DFT results

When TaMn2Co3 (space group Cmmm) is calculated with r2SCAN, the per-atom electron population of the occupied Ta(5d) states is 4.1, the DOS-weighted average of E − E_F over occupied Ta 5d states is -3.13 eV, the per-atom electron population of the occupied Mn(3d) states is 5.7, the DOS-weighted average of E − E_F over occupied Mn 3d states is -2.38 eV, the per-atom electron population of the occupied Co(3d) states is 7.8 and the DOS-weighted average of E − E_F over occupied Co 3d states is -2.21 eV.

We ran r2SCAN+rVV10 on TmBi (space group Fm-3m) and found that its per-atom electron population of the occupied Tm(5d) states is 2.0, its per-atom electron population of the occupied Bi(6s) states is 1.6, its DOS-weighted average of E − E_F over occupied Bi 6s states is -11.02 eV, its per-atom electron population of the occupied Bi(6p) states is 3.9 and its DOS-weighted average of E − E_F over occupied Bi 6p states is -2.51 eV.